hybrid DFT (HSE06) predicts that intermetallic Zn₇Ga₃ in #2 has a mean density of states in a window of roughly ±0.4 eV centred on EF of 0.215 states/eV per atom.
r2SCAN+rVV10 with HSE06 band edges predicts that a cubic zinc sulfide (100)/silica (001) (I4̄2d) junction, fit 2 has a valence band step from the substrate to the film of 2.11 eV and a conduction band step from the substrate to the film of -2.31 eV. As measured, the interface of SiO2 with ZnS has a valence band offset of 2.8 eV (ZnS's edge is the higher, (111) face).
r2SCAN+rVV10 gives P42/mnm RuO2(110) on Pmn21 Cu2CdSiS4(010) a minimum atom–atom distance between film and substrate of 1.92 angstrom and an interface dipole of 0.397 eV.
r2SCAN+D3(BJ) predicts that TeSe2 in R-3m (+1% uniaxial strain along [1-100]) (remark: without LO-TO splitting) has an ω_max(Γ) of 219 cm-1.
DFT (r2SCAN) gives La₃O₃(PO₄) in #12 a ΔE_hull of 0.0 meV per atom, an E_coh of 6.69 eV atom⁻¹ and a ρ of 5.26 g/cm^3.
r2SCAN+rVV10 gives C10H5BrF6O3S in P-1 a main component Vzz of the EFG tensor at S of 7.63 ×10²¹ V/m², an asymmetry parameter of the electric field gradient at S of 0.40, a magnitude of e²qQ/h at the S site of 12.8 MHz, a highest nuclear quadrupole resonance frequency of sulfur of 6.57 MHz, a main component Vzz of the EFG tensor at Br of 74.3 ×10²¹ V/m² and an asymmetry parameter of the electric field gradient at Br of 0.10.
DFT (r2SCAN) predicts that Sr2InGe in Amm2 has a reflectivity at 450 nm of 46 %, a reflectivity at 550 nm of 43 %, a reflectivity at 633 nm of 46 % and a reflectivity at 650 nm of 46 %.
DFT (r2SCAN) gives La₃CuO₆ (lanthanum copper oxide) in #10 a modulus of elasticity in shear of 53.3 GPa, a modulus of elasticity of 141 GPa, a Poisson's ratio of 0.32, a ρ of 6.44 g/cm^3, a bulk modulus of 126 GPa and a universal anisotropy index A^U of 1.1.